ordered Sr0.5Ca0.5Ga2O4 (Imm2, no. 44), mobile holes (h⁺) by HSE06 + spin-orbit coupling => maximum PF/τ at room temperature 8.6 ×10¹⁰ W/(m K² s), maximum PF/τ at 600 K 11 ×10¹⁰ W/(m K² s), maximum PF/τ at 900 K 12 ×10¹⁰ W/(m K² s)
Ag3F8 (P21/c, no. 14) by DFT (r2SCAN) => ⟨V_Bader⟩(Ag) 14.1 Å³, ⟨V_Bader⟩(F) 13.4 Å³
Al3Ag2Sc (P6/mmm, no. 191) by DFT (PBEsol) => frequency of the lowest Γ-point optical mode (negative values denote imaginary frequencies) -53.77 cm-1
Ru2Be3 (P4/mbm) by DFT (r2SCAN) => ε″ (interband, 0.5 eV) 17, ε″ (interband, 0.75 eV) 23, ε″ (interband, 1 eV) 33, ε″ (interband, 1.25 eV) 36, ε″ (interband, 1.5 eV) 33, ε″ (interband, 2 eV) 25
half-Heusler NiMgSb, 121Sb Mössbauer spectrum by DFT (r2SCAN) => isomer shift (IS) at the Sb site relative to InSb 1.85 mm/s, eQV_zz(Sb) 0.00 mm/s
PtCo2FeN (P4/mmm, no. 123) by DFT (r2SCAN) => Js 1.39 T, spin polarization ratio at the Fermi level -72 %
V4GaPb (P4/mmm) by DFT (PBEsol) => frequency of the lowest Γ-point optical mode (negative values denote imaginary frequencies) 97.54 cm-1
Cu2RbF4 (I41/a, no. 88) by DFT (r2SCAN) => dNN(Cu–F) 1.96 angstrom, dNN(Rb–F) 2.83 angstrom